## Sr2Zn3HgAl4 in Amm2
DFT-PBEsol results
unit cell volume: 413.5 Å³
number of atoms in the cell: 20